DFT results

Formula & Symmetry & Method & Remark & Result \\
\hline
AuV$_{13}$Mo$_{14}$O$_{77}$ & No. 146 & r²SCAN+rVV10 & - & unit cell volume (hexagonal axes, Z = 3) 4328 Å³ \\
tetragonal perovskite PbTiO$_3$ & - & LDA & doubtful: it relaxed to a cell whose proportions differ from the given one's by over 8% & unit cell volume (Z = 1) 60.40 Å³ \\
LaAgO3 & Pm-3m & PBEsol & - & unit cell volume (5 atoms) 65.56 Å³ \\
Ba$_4$Ge$_2$SeS$_7$ & No. 1 & r2SCAN & - & unit cell volume (14 atoms) 398.9 Å³ \\
NaNbO$_3$ & No. 38 & SevenNet-0+D3(BJ) (machine-learned potential) & - & unit cell volume (Z = 2) 128.3 Å³ \\
CaSc2In3 & P4/mmm & PET-OMAD-S (machine-learned potential) & - & unit cell volume 140.2 Å³; number of formula units Z 1 \\
Al1 Sc1 Se5 Sr2 & #36 & r²SCAN+rVV10 & - & unit cell volume (Z = 4) 920.9 Å³; volume per atom 25.58 Å³ \\
Heusler Ru$_2$NbAl & - & r²SCAN+rVV10 & - & unit cell volume 231.5 Å³; number of formula units Z 4 \\
Ti$_2$RuB$_2$ & No. 127 & SevenNet-0 (machine-learned potential) & - & unit cell volume (10 atoms) 111.7 Å³ \\
Pb$_2$STe & No. 8 & HSE06 & - & unit cell volume 979.5 Å³; number of formula units Z 8; volume per atom 30.61 Å³ \\
Na2AgI3 & P-3m1 & r2SCAN & - & unit cell volume 190.9 Å³; number of atoms in the cell 6; volume per atom 31.81 Å³ \\
Cd5S2Se2Te & Imm2 & PBEsol & - & unit cell volume 556.1 Å³; number of atoms in the cell 20 \\
Zn2Hg3Se2Te3 & Cm & Stillinger-Weber (force field) & - & unit cell volume 581.3 Å³; number of formula units Z 2 \\
CsLaCuCl$_5$ & No. 15 & r²SCAN+rVV10 & - & unit cell volume (32 atoms) 1031 Å³; volume per atom 32.23 Å³ \\
LaSn & No. 63 & r2SCAN & - & unit cell volume 258.3 Å³; number of formula units Z 4 \\
NbPtSi & No. 186 & PET-OMat-S (machine-learned potential) & - & unit cell volume (6 atoms) 95.69 Å³ \\
trirutile-type MgTa$_2$O$_6$ & - & B3LYP & - & unit cell volume (18 atoms) 209.3 Å³; volume per atom 11.63 Å³ \\
B2 TiCo & No. 221 & SCAN & - & unit cell volume (2 atoms) 26.50 Å³ \\
Pt$_3$Si & No. 221 & HSE06 & - & unit cell volume 57.96 Å³; number of atoms in the cell 4 \\
CdZn3S4 & P-43m & MACE-MPA-0 (machine-learned potential) & - & unit cell volume 172.8 Å³; number of formula units Z 1 \\
MgCd$_2$ZnO$_4$ & No. 8 & PET-OMAD-S (machine-learned potential) & - & unit cell volume 222.6 Å³; number of formula units Z 2 \\
SnHfO$_3$ & No. 148 & rev-vdW-DF2 & - & unit cell volume (hexagonal axes, 30 atoms) 517.3 Å³ \\
VCo2Si6 & P-3m1 & PBE & - & unit cell volume 123.2 Å³; number of formula units Z 1; volume per atom 13.69 Å³ \\
MgLaCdIn & F-43m & PBEsol & - & unit cell volume 403.1 Å³; number of atoms in the cell 16 \\
Ru$_2$Os$_5$B$_4$ & No. 166 & r2SCAN & - & unit cell volume (hexagonal axes, 33 atoms) 371.2 Å³ \\
AgMg$_2$ZnGaTe$_5$ & No. 20 & r²SCAN+rVV10 & - & unit cell volume (40 atoms) 1240 Å³; volume per atom 31.00 Å³ \\
Pd$_3$SnH & No. 221 & r2SCAN & - & unit cell volume 66.75 Å³; number of formula units Z 1 \\
orthorhombic MgSiN$_2$ & - & PET-OMat-S (machine-learned potential) & - & unit cell volume (Z = 4) 173.7 Å³; volume per atom 10.86 Å³ \\
Pt4SeS7 & P3m1 & PBE+D3(BJ) & doubtful: it relaxed to a cell whose proportions differ from the given one's by over 8% & unit cell volume 211.6 Å³; number of formula units Z 1; volume per atom 17.63 Å³ \\
NaAlSe2 & I4/mcm & r2SCAN & - & unit cell volume 370.1 Å³; number of formula units Z 4 \\
m-Li$_2$ZrO$_3$ & - & B3LYP & - & unit cell volume (Z = 4) 251.3 Å³ \\
TiTe$_2$ & No. 227 & PBEsol & - & unit cell volume (Z = 16) 1260 Å³ \\